formula & symmetry & system & method & calculated band gap [eV] \\
\hline
Hf2NiSi2 & C2/m & +2.4% biaxial strain in the (001) plane & HSE12s & 0.0 \\